{"compound": "TiHf4N5 (100) surface", "space_group": "I4/m", "system": "outermost layer HfN, subsurface HfN and TiN", "method": "r2SCAN", "local magnetic moment of the topmost Ti atoms [μB]": 0.31}
{"compound": "Ti5NbBi2", "space_group": "P-4m2", "system": "(001) surface, ending in half a plane of Ti over Bi", "method": "r2SCAN", "local magnetic moment of the topmost Ti atoms [μB]": 1.05}
{"compound": "OsNd2NaO6 (010) surface", "space_group": "P2_1/c", "system": "outermost layer O, subsurface O", "method": "r2SCAN", "remark": "4f moments left out", "local magnetic moment of the topmost Os atoms [μB]": 1.20}